DFT results

Within MS-B86bl, AlBaBr6 [No. 225] (at 3 GPa) is found to have a mean atomic volume of 41.3 Å^3/atom.
Ba2CN2Br2 [C2/m] (-0.5% biaxial strain in the (001) plane) was studied in DFT-PBEsol, where its E_strain equals 0.176 meV per atom and its avg. in-plane stress (+ = tension) equals -0.221 GPa.